DFT results

Q: What does DFT (r2SCAN) give for VCo2Ga3 (space group P4/mmm)?
A: The plasma frequency is 2.81 eV, the rms Fermi velocity is 3.44 ×10⁵ m/s, the resistivity times mean free path is 22.6 ×10⁻¹⁶ Ω m², the lowest plasma frequency is 2.13 eV, the highest plasma frequency is 3.10 eV and the resistivity times mean free path along best axis is 19.4 ×10⁻¹⁶ Ω m².

Q: What does DFT (r2SCAN) give for Pd$_{8}$AuBi$_{2}$ (space group No. 44)?
A: The plasma frequency is 3.64 eV, the rms Fermi velocity is 3.98 ×10⁵ m/s, the resistivity times mean free path is 16.9 ×10⁻¹⁶ Ω m², the lowest plasma frequency is 3.35 eV, the highest plasma frequency is 3.82 eV and the resistivity times mean free path along best axis is 15.4 ×10⁻¹⁶ Ω m².

Task: estimate the DFT (r2SCAN) result for the lithium scandium uranium selenide Li4Sc3USe8 (space group R-3m).
Answer: plasma frequency 0.68 eV, rms Fermi velocity 2.21 ×10⁵ m/s, resistivity times mean free path 249 ×10⁻¹⁶ Ω m², lowest plasma frequency 0.43 eV, highest plasma frequency 0.77 eV and resistivity times mean free path along best axis 195 ×10⁻¹⁶ Ω m²

Q: What does DFT (r2SCAN) give for Zr$_{2}$CoCuGe$_{2}$ (space group No. 156)?
A: The plasma frequency is 0.95 eV, the rms Fermi velocity is 2.25 ×10⁵ m/s, the resistivity times mean free path is 186 ×10⁻¹⁶ Ω m², the lowest plasma frequency is 0.60 eV, the highest plasma frequency is 1.08 eV and the resistivity times mean free path along best axis is 166 ×10⁻¹⁶ Ω m².

Task: estimate the DFT (r2SCAN) result for Zintl phase sodium thallide.
Answer: plasma frequency 3.72 eV, rms Fermi velocity 7.57 ×10⁵ m/s and resistivity times mean free path 28.7 ×10⁻¹⁶ Ω m²

Task: estimate the DFT (r2SCAN) result for MnIr2Te6 (space group C2/m).
Answer: plasma frequency 2.90 eV, rms Fermi velocity 4.61 ×10⁵ m/s, resistivity times mean free path 29.0 ×10⁻¹⁶ Ω m², lowest plasma frequency 2.50 eV, highest plasma frequency 3.39 eV and resistivity times mean free path along best axis 21.8 ×10⁻¹⁶ Ω m²

Q: What does DFT (r2SCAN) give for YTiGe3 (space group P63/mmc)?
A: The plasma frequency is 3.05 eV, the rms Fermi velocity is 5.20 ×10⁵ m/s, the resistivity times mean free path is 30.2 ×10⁻¹⁶ Ω m², the lowest plasma frequency is 2.99 eV, the highest plasma frequency is 3.15 eV and the resistivity times mean free path along best axis is 27.0 ×10⁻¹⁶ Ω m².

Task: estimate the DFT (r2SCAN) result for NiSnSb (space group Pmn21).
Answer: plasma frequency 5.10 eV, rms Fermi velocity 8.53 ×10⁵ m/s, resistivity times mean free path 16.8 ×10⁻¹⁶ Ω m², lowest plasma frequency 3.29 eV, highest plasma frequency 6.41 eV and resistivity times mean free path along best axis 10.3 ×10⁻¹⁶ Ω m²

Q: What does DFT (r2SCAN) give for Ca$_{3}$Ir$_{2}$As$_{3}$ (space group No. 63)?
A: The plasma frequency is 3.24 eV, the rms Fermi velocity is 4.23 ×10⁵ m/s, the resistivity times mean free path is 22.4 ×10⁻¹⁶ Ω m², the lowest plasma frequency is 1.92 eV, the highest plasma frequency is 4.60 eV and the resistivity times mean free path along best axis is 13.2 ×10⁻¹⁶ Ω m².

Task: estimate the DFT (r2SCAN) result for Zr$_{2}$IrCu (space group No. 11).
Answer: plasma frequency 2.88 eV, rms Fermi velocity 3.39 ×10⁵ m/s, resistivity times mean free path 22.1 ×10⁻¹⁶ Ω m², lowest plasma frequency 2.80 eV, highest plasma frequency 2.98 eV and resistivity times mean free path along best axis 20.6 ×10⁻¹⁶ Ω m²

Task: estimate the DFT (r2SCAN) result for BaSr2Au (space group R3m).
Answer: plasma frequency 0.53 eV, rms Fermi velocity 2.37 ×10⁵ m/s, resistivity times mean free path 524 ×10⁻¹⁶ Ω m², lowest plasma frequency 0.22 eV, highest plasma frequency 0.63 eV and resistivity times mean free path along best axis 394 ×10⁻¹⁶ Ω m²

Task: estimate the DFT (r2SCAN) result for MgPdGa3 (space group P21/c).
Answer: plasma frequency 4.54 eV, rms Fermi velocity 6.57 ×10⁵ m/s, resistivity times mean free path 16.8 ×10⁻¹⁶ Ω m², lowest plasma frequency 3.52 eV, highest plasma frequency 5.18 eV and resistivity times mean free path along best axis 13.3 ×10⁻¹⁶ Ω m²

Task: estimate the DFT (r2SCAN) result for Ni$_{6}$Be$_{5}$B (space group No. 65).
Answer: plasma frequency 6.16 eV, rms Fermi velocity 5.77 ×10⁵ m/s, resistivity times mean free path 8.35 ×10⁻¹⁶ Ω m², lowest plasma frequency 6.02 eV, highest plasma frequency 6.31 eV and resistivity times mean free path along best axis 7.72 ×10⁻¹⁶ Ω m²

Task: estimate the DFT (r2SCAN) result for La$_{4}$RuIr (space group No. 65).
Answer: plasma frequency 2.62 eV, rms Fermi velocity 3.67 ×10⁵ m/s, resistivity times mean free path 27.2 ×10⁻¹⁶ Ω m², lowest plasma frequency 2.40 eV, highest plasma frequency 2.91 eV and resistivity times mean free path along best axis 21.9 ×10⁻¹⁶ Ω m²

Task: estimate the DFT (r2SCAN) result for CeNiZn$_{2}$ (space group No. 63).
Answer: plasma frequency 1.58 eV, rms Fermi velocity 1.35 ×10⁵ m/s, resistivity times mean free path 33.0 ×10⁻¹⁶ Ω m², lowest plasma frequency 1.43 eV, highest plasma frequency 1.71 eV and resistivity times mean free path along best axis 28.9 ×10⁻¹⁶ Ω m²

Task: estimate the DFT (r2SCAN) result for Y$_{2}$Ga$_{2}$Ge (space group No. 12).
Answer: plasma frequency 2.96 eV, rms Fermi velocity 4.10 ×10⁵ m/s, resistivity times mean free path 24.8 ×10⁻¹⁶ Ω m², lowest plasma frequency 2.65 eV, highest plasma frequency 3.31 eV and resistivity times mean free path along best axis 20.1 ×10⁻¹⁶ Ω m²

Task: estimate the DFT (r2SCAN) result for SrAu$_{2}$ZnAl (space group No. 119).
Answer: plasma frequency 5.79 eV, rms Fermi velocity 7.59 ×10⁵ m/s, resistivity times mean free path 12.1 ×10⁻¹⁶ Ω m², lowest plasma frequency 4.14 eV, highest plasma frequency 6.46 eV and resistivity times mean free path along best axis 9.50 ×10⁻¹⁶ Ω m²

Task: estimate the DFT (r2SCAN) result for Sc$_{3}$Ir$_{2}$Si$_{4}$ (space group No. 62).
Answer: plasma frequency 1.95 eV, rms Fermi velocity 2.48 ×10⁵ m/s, resistivity times mean free path 35.6 ×10⁻¹⁶ Ω m², lowest plasma frequency 1.43 eV, highest plasma frequency 2.57 eV and resistivity times mean free path along best axis 23.0 ×10⁻¹⁶ Ω m²

Q: What does DFT (r2SCAN) give for La4PdN (space group C2/c)?
A: The plasma frequency is 2.13 eV, the rms Fermi velocity is 2.24 ×10⁵ m/s, the resistivity times mean free path is 26.3 ×10⁻¹⁶ Ω m², the lowest plasma frequency is 1.98 eV, the highest plasma frequency is 2.41 eV and the resistivity times mean free path along best axis is 20.5 ×10⁻¹⁶ Ω m².

Task: estimate the DFT (r2SCAN) result for Mg$_{4}$CuZn (space group No. 97).
Answer: plasma frequency 6.66 eV, rms Fermi velocity 10.2 ×10⁵ m/s, resistivity times mean free path 12.0 ×10⁻¹⁶ Ω m², lowest plasma frequency 6.39 eV, highest plasma frequency 6.80 eV and resistivity times mean free path along best axis 11.5 ×10⁻¹⁶ Ω m²

Q: What does DFT (r2SCAN) give for Hf2Ta4Ge3C3 (space group C2/c)?
A: The plasma frequency is 4.06 eV, the rms Fermi velocity is 4.42 ×10⁵ m/s, the resistivity times mean free path is 15.3 ×10⁻¹⁶ Ω m², the lowest plasma frequency is 2.76 eV, the highest plasma frequency is 4.64 eV and the resistivity times mean free path along best axis is 12.0 ×10⁻¹⁶ Ω m².

Task: estimate the DFT (r2SCAN) result for HfRu$_{3}$Ga$_{2}$ (space group No. 164).
Answer: plasma frequency 4.34 eV, rms Fermi velocity 4.15 ×10⁵ m/s, resistivity times mean free path 12.2 ×10⁻¹⁶ Ω m², lowest plasma frequency 3.78 eV, highest plasma frequency 4.60 eV and resistivity times mean free path along best axis 11.2 ×10⁻¹⁶ Ω m²

Task: estimate the DFT (r2SCAN) result for Ti3Cu4Si2 (space group P-62m).
Answer: plasma frequency 1.97 eV, rms Fermi velocity 2.03 ×10⁵ m/s, resistivity times mean free path 27.7 ×10⁻¹⁶ Ω m², lowest plasma frequency 1.93 eV, highest plasma frequency 2.06 eV and resistivity times mean free path along best axis 26.5 ×10⁻¹⁶ Ω m²

Q: What does DFT (r2SCAN) give for Pt$_{8}$Cu$_{3}$B$_{2}$ (space group No. 12)?
A: The plasma frequency is 4.83 eV, the rms Fermi velocity is 5.58 ×10⁵ m/s, the resistivity times mean free path is 12.5 ×10⁻¹⁶ Ω m², the lowest plasma frequency is 4.09 eV, the highest plasma frequency is 5.27 eV and the resistivity times mean free path along best axis is 10.5 ×10⁻¹⁶ Ω m².

Task: estimate the DFT (r2SCAN) result for CrAl10 (space group Fd-3m).
Answer: plasma frequency 2.73 eV, rms Fermi velocity 3.33 ×10⁵ m/s, resistivity times mean free path 24.6 ×10⁻¹⁶ Ω m² and spin polarisation of current -4 %

Task: estimate the DFT (r2SCAN) result for Hf$_{3}$V$_{8}$W (space group No. 156).
Answer: plasma frequency 2.41 eV, rms Fermi velocity 1.48 ×10⁵ m/s, resistivity times mean free path 13.8 ×10⁻¹⁶ Ω m², lowest plasma frequency 2.21 eV, highest plasma frequency 2.50 eV and resistivity times mean free path along best axis 12.8 ×10⁻¹⁶ Ω m²

Q: What does DFT (r2SCAN) give for NbCuIn2 (space group P4/mmm)?
A: The plasma frequency is 4.28 eV, the rms Fermi velocity is 7.35 ×10⁵ m/s, the resistivity times mean free path is 21.1 ×10⁻¹⁶ Ω m², the lowest plasma frequency is 4.23 eV, the highest plasma frequency is 4.36 eV and the resistivity times mean free path along best axis is 21.0 ×10⁻¹⁶ Ω m².

Task: estimate the DFT (r2SCAN) result for Sc$_{5}$Ru$_{4}$Al (space group No. 123).
Answer: plasma frequency 5.51 eV, rms Fermi velocity 6.07 ×10⁵ m/s, resistivity times mean free path 10.6 ×10⁻¹⁶ Ω m², lowest plasma frequency 4.55 eV, highest plasma frequency 5.93 eV and resistivity times mean free path along best axis 9.08 ×10⁻¹⁶ Ω m²

Task: estimate the DFT (r2SCAN) result for CoP$_{4}$ (cobalt tetraphosphide) (space group No. 14).
Answer: plasma frequency 0.75 eV, rms Fermi velocity 2.53 ×10⁵ m/s, resistivity times mean free path 241 ×10⁻¹⁶ Ω m², lowest plasma frequency 0.51 eV, highest plasma frequency 1.00 eV and resistivity times mean free path along best axis 145 ×10⁻¹⁶ Ω m²

Task: estimate the DFT (r2SCAN) result for Sr$_{2}$TaIr$_{4}$Ge$_{3}$ (space group No. 115).
Answer: plasma frequency 2.60 eV, rms Fermi velocity 3.05 ×10⁵ m/s, resistivity times mean free path 24.9 ×10⁻¹⁶ Ω m², lowest plasma frequency 1.08 eV, highest plasma frequency 3.09 eV and resistivity times mean free path along best axis 17.7 ×10⁻¹⁶ Ω m²

Q: What does DFT (r2SCAN) give for Cu$_{2}$InF$_{8}$ (space group No. 12)?
A: The plasma frequency is 1.82 eV, the rms Fermi velocity is 4.10 ×10⁵ m/s, the resistivity times mean free path is 60.6 ×10⁻¹⁶ Ω m², the lowest plasma frequency is 0.06 eV, the highest plasma frequency is 3.16 eV and the resistivity times mean free path along best axis is 20.2 ×10⁻¹⁶ Ω m².

Q: What does DFT (r2SCAN) give for Ta$_{2}$RhSi$_{2}$ (space group No. 12)?
A: The plasma frequency is 2.65 eV, the rms Fermi velocity is 3.68 ×10⁵ m/s, the resistivity times mean free path is 27.7 ×10⁻¹⁶ Ω m², the lowest plasma frequency is 2.46 eV, the highest plasma frequency is 2.86 eV and the resistivity times mean free path along best axis is 24.4 ×10⁻¹⁶ Ω m².